## YPd3Be2 [P6/mmm]
r2SCAN meta-GGA results
magnetic moment: 0.0 μB per atom

## C15H19NO3 [#4]
r²SCAN+rVV10 results
mean Bader basin volume (C): 8.7 Å³
mean Bader basin volume (H): 6.3 Å³
mean Bader basin volume (O): 16.1 Å³
mean Bader basin volume (N): 10.4 Å³

## MnRh3Ga2 [P-3m1], (11-20) surface, 8.5 Å film
DFT (PBEsol) results
density of states within about 0.2 eV of the Fermi level: 0.645 states/eV per atom
spin polarisation near the Fermi level: 16.15 %
largest spin moment on one atom: 3.870 μB

## Mg6GeO8 [Fm-3m], interstitial H
r²SCAN with HSE06 band edges results
remark: further charges may be stable
zero phonon line (hole capture at charge -1): 5.13 eV
relaxation energy (hole capture at charge -1): 1.54 eV
mean phonon energy (hole capture at charge -1): 66 meV
lower bound on the Huang Rhys factor (hole capture at charge -1): 23.5
classical barrier to nonradiative capture (hole capture at charge -1): 2.09 eV
emission peak if radiative (hole capture at charge -1): 3.59 eV

## NiSi2(111) covered by YF3(101)
r²SCAN+rVV10 results
remark: this method missed its lab check
static permittivity of the film along the normal: 12.1

## In2BiO3F3(010) slab [#14]
r2SCAN meta-GGA results
surface energy: 0.6 J/m²

## Al3V4 [#139]
PBEsol+DMFT results
largest lasting moment of a d shell in the paramagnet: 0.216 μB
largest instantaneous moment of a d shell: 1.901 μB
mass enhancement of the quasiparticles: 1.305

## VMgF5 [#14]
r²SCAN+U shifted to the HSE06 gap results
onset of direct absorption at 1 per μm: 3.70 eV
theoretical onset above band gap: 0.03 eV
onset of direct absorption at 10 per μm: 7.00 eV
direct absorption at 589 nm: 0.00 per μm
efficiency of an ideal solar cell 0.5 μm thick by direct absorption: 0.4 %

## AlRbS2 [#5], neutral sulfur-site vacancy (VS) (4-fold site), 32-atom cell, from the pure elements
DFT (PBEsol) results
formation energy: 3.4 eV

## Ca3Ba3As4P2 [#189]
r²SCAN+rVV10 results
electron density of states mass: 0.85 m_e
effective density of conduction states at 300 K: 2e+19 per cm³
distance to the next conduction band: 0.00 eV
hole mass: 0.72 m_e
hole density of states mass: 1.1 m_e
effective density of valence states at 300 K: 3.1e+19 per cm³

## Rh3InSr2O8 [#160], at 600 K
r2SCAN meta-GGA results
frequency below which heat is carried (50%): 110 cm-1
frequency below which heat is carried (90%): 263 cm-1

## C17H12Cl5N4Re [#2]
r²SCAN+rVV10 results
electrons per atom (filled shells, H 1s): 0.7
band centre from the valence band top (filled shells, H 1s): -6.45 eV
electrons per atom (filled shells, Cl 3p): 5.3
band centre from the valence band top (filled shells, Cl 3p): -2.97 eV